DFT results

crystal & symmetry & case & functional & remark & result \\
\hline
YZrCu2Ge2 & P-6m2 & - & PET-MAD-S 1.6 (machine-learned potential) & without LO-TO splitting & highest optical phonon frequency at Γ 266 cm-1 \\
Cu$_{3}$Mg$_{2}$Y$_{2}$ & C2/m & - & r2SCAN & - & Y 4d partial density of states at the Fermi level per eV per Y atom 1.02; Cu 3d partial density of states at the Fermi level per eV per Cu atom 0.075 \\
t-HfO$_{2}$ & - & $\mathrm{Hf_{i}}$ & r²SCAN with HSE06 band edges & further charges may be stable & ZPL for capture of a valence-band hole (initial charge state +3) 4.23 eV; average phonon energy for hole capture in charge state +3 59 meV \\
Be$_{3}$Ni$_{8}$Mn$_{2}$Th$_{4}$Si$_{3}$As$_{4}$N$_{4}$ & I4/mmm & double counting: fixed, kelvin: 600 & r²SCAN+DMFT at 600 K with a fixed double counting, paramagnetic & - & energy gap from paramagnetic DMFT 0.0 eV; largest long-lived local moment along one axis in paramagnetic DMFT 3.60 Bohr magnetons; largest unscreened (instantaneous) local moment along one axis within DMFT 3.77 Bohr magnetons \\
Ca2AgF6 & P-1 & - & r2SCAN & - & constant-volume specific heat capacity at 298 K 0.654 J g⁻¹ K⁻¹ \\
PbSr$_{2}$ & Pnma & electrons & HSE06 + SOC & - & Seebeck coefficient at 900 K and a carrier concentration of 1e+18 cm⁻³ -137 μV/K; Seebeck coefficient at 900 K and a carrier concentration of 1e+19 cm⁻³ -181 μV/K; Seebeck coefficient at 900 K and a carrier concentration of 1e+20 cm⁻³ -184 μV/K \\
Al$_{2}$CuTi$_{3}$N & Fd$\bar{3}$m & - & r2SCAN & - & reflectivity at 450 nm 45 %; reflectivity at 550 nm 53 %; reflectivity at 633 nm 52 %; reflectivity at 650 nm 53 % \\
SrIrO4 & C2/c & (111) surface, ending in O over O and O & r2SCAN & - & specific surface energy 0.5 J m-2 \\
LaIr2GaSn & P4/nmm & - & r2SCAN & - & optical dielectric constant (real part, 633 nm) 2.1; ε$_{2}$ at 633 nm 20 \\
LiRbI$_{2}$Br$_{6}$ & P1 & - & r²SCAN+rVV10 & - & rubidium electric field gradient (V$_{zz}$) 1.46 ×10²¹ V/m²; rubidium electric field gradient (EFG) asymmetry parameter 0.74; Rb quadrupolar coupling constant C$_{Q}$ (absolute value) 4.73 MHz; highest Rb NQR frequency 2.57 MHz; lithium electric field gradient (V$_{zz}$) -0.09 ×10²¹ V/m²; lithium electric field gradient (EFG) asymmetry parameter 0.49 \\
Ga3P2Sb & P3m1 & - & r2SCAN & - & min. optical phonon freq. at Γ (imag. as negative) 53.34 cm-1; orientation-averaged phonon thermal conductivity at room temperature 24.96 W m-1 K-1; 300 K lattice thermal conductivity (LTC) transverse to the c axis 27.88 W m-1 K-1; c-axis phonon thermal conductivity κ$_{ph}$ at room temperature 19.11 W m-1 K-1; average lattice thermal conductivity of the isotopically pure crystal at room temperature 25.80 W m-1 K-1 \\
BaMgNiF6 & P-31c & (10-11) surface, ending in F over F and Ni, from the bulk band edges & r²SCAN+U & - & VBM depth below vacuum 7.5 eV \\
C$_{13}$H$_{19}$F$_{2}$NO$_{5}$ & P$\bar{1}$ & - & r²SCAN+rVV10 & - & convex hull distance ΔE$_{hull}$ 190 meV atom⁻¹; atomization energy per atom 4.61 eV atom⁻¹; density 1.43 g/cm3 \\
AuNiY$_{3}$ & C2/m & - & r2SCAN & - & Fermi-level density of states g(E$_{F}$) in the presence of SOC 0.94 per eV per atom \\
CuAuSrGe$_{2}$ & I$\bar{4}$m2 & (100) surface, film thickness 4.3 Å & PBEsol & - & calculated E$_{g}$ 0.0 eV \\
Mg2Ru5SiB2 & P4/mbm & - & r2SCAN & - & boron electric field gradient (V$_{zz}$) 0.23 ×10²¹ V/m²; boron electric field gradient (EFG) asymmetry parameter 0.67; B quadrupolar coupling constant C$_{Q}$ (absolute value) 0.223 MHz; highest B NQR frequency 0.120 MHz \\
CaB$_{2}$C$_{14}$ & Cmmm & - & r2SCAN & - & E$_{f}$ -0.1 eV atom⁻¹ \\
MgTi2O2(PO4)2 & P21/c & Ti on Mg's site & r²SCAN with HSE06 band edges & further charges may be stable & double donor level (+2/+1) above E$_{v}$ 3.07 eV; double donor level (+2/+1) below E$_{c}$ 1.99 eV; donor level (+1/0) above E$_{v}$ 4.24 eV \\
Zn$_{2}$Ru$_{2}$LaB & P4/mmm & - & r2SCAN & - & bulk resistivity times mean free path along the axis where the product is largest 22.2 ×10⁻¹⁶ Ω m² \\
Zn$_{6}$Co$_{6}$La & Immm & - & r2SCAN & - & elastic constant C$_{44}$ 22.8 GPa; elastic constant C$_{55}$ 49.0 GPa; elastic constant C$_{66}$ 25.1 GPa \\
Ca$_{4}$LaO$_{10}$B$_{3}$ & Cm & $\mathrm{v_{O}}$, site at 0.17 0 0.08, multiplicity 2, Wyckoff letter a & DD-RSH-CAM & further charges may be stable & double donor level (+2/+1) above E$_{v}$ 4.24 eV; double donor level (+2/+1) below E$_{c}$ 3.82 eV; donor level (+1/0) above E$_{v}$ 5.94 eV; donor level (+1/0) below E$_{c}$ 2.11 eV; acceptor level (0/−1) above E$_{v}$ 7.01 eV; acceptor level (0/−1) below E$_{c}$ 1.04 eV \\
MgZn3S4 & I-42m & - & r2SCAN & - & constant-volume specific heat capacity at 298 K 0.512 J g⁻¹ K⁻¹ \\
InCs$_{2}$Cl$_{5}$ & I4mm & - & PET-OMAD-S (machine-learned potential) & - & min. optical phonon freq. at Γ (imag. as negative) 25.72 cm-1 \\
Mg$_{4}$Ca & Immm & - & r2SCAN & - & V/N 26 Å3/atom \\